CuNiTe2 (space group No. 115)
functional: r2SCAN+rVV10
daylight through a 10 nm film: 57 %
width of hyperbolic range: 0.00 eV
mean interband ε2 from 800 to 2500 nm: 23

Ag5BiSe6 (space group No. 12)
functional: DFT-r2SCAN
daylight through a 10 nm film: 53 %
width of hyperbolic range: 0.00 eV
mean interband ε2 from 800 to 2500 nm: 29

Ba2IrAgN (space group No. 123)
functional: r2SCAN+rVV10
daylight through a 10 nm film: 41 %
width of hyperbolic range: 0.00 eV
mean interband ε2 from 800 to 2500 nm: 8.0

Hf2AsSe2 (space group No. 166)
functional: r2SCAN+rVV10
daylight through a 10 nm film: 63 %
width of hyperbolic range: 0.51 eV
mean interband ε2 from 800 to 2500 nm: 6.5

Ba3Ca2Au4 (space group No. 12)
functional: DFT-r2SCAN
daylight through a 10 nm film: 59 %
width of hyperbolic range: 0.00 eV
mean interband ε2 from 800 to 2500 nm: 36

LaCuBN (space group No. 129)
functional: DFT-r2SCAN
daylight through a 10 nm film: 67 %
width of hyperbolic range: 0.00 eV
mean interband ε2 from 800 to 2500 nm: 18

CaY3S4 (space group No. 139)
functional: DFT-r2SCAN
daylight through a 10 nm film: 86 %
width of hyperbolic range: 0.02 eV
mean interband ε2 from 800 to 2500 nm: 17

YbSe2 (space group No. 129)
functional: DFT-r2SCAN
daylight through a 10 nm film: 78 %
width of hyperbolic range: 1.71 eV
mean interband ε2 from 800 to 2500 nm: 18